Simulation summary

| compound | symmetry | theory | remark | net magnetic moment [μB/formula unit] |
|---|---|---|---|---|
| Hf1 Mg1 Ni2 P2 | P2_1/m, #11 | r2SCAN | - | 0.00 |
| L21 TmAu2In | - | PBE | other calculations of this phase find no net moment | 1.35 |
| Mn1 Nb1 | Cmmm, #65 | WC | another spin order may be lower | 0.70 |
| Ca2 Co1 Os1 Si2 | P-4m2, #115 | r2SCAN | - | 0.00 |
| CsCl-type zirconium cobalt | - | vdW-DF3-opt2 | in its own antiferromagnetic order | 0.00 |
| C20H31N8O11V3Zn2 | P1, #1 | r2SCAN+rVV10 | - | 0.00 |
| Cr1 Mo2 O6 V1 | R3, #146 | r2SCAN+U | the magnetic order is undecided | 0.00 |
| Ga1 Sn1 Te1 | R-3m, #166 | r2SCAN+rVV10 | - | 0.00 |
| Ba3La2O6 | P-3m1 | r2SCAN | - | 0.00 |
| Al3 Mo1 | Pm-3m, #221 | PBEsol | another spin order may be lower | 0.76 |
| PbTcO3 | Fd-3m | r2SCAN | - | 2.51 |
| AuBe5-type ZrNi5 | F-43m | r2SCAN | - | 1.6 |
| Hg2Zn2Se3S | C2 | HSEsol | - | 0.00 |
| alpha-magnesium pyrovanadate | - | r2SCAN | - | 0.00 |
| Cu2HgO4 | P-1 | r2SCAN | - | 0.00 |
| Co2 F9 Mn1 Rb3 | P6_3/mmc, #194 | r2SCAN | another spin order may be lower | 10.99 |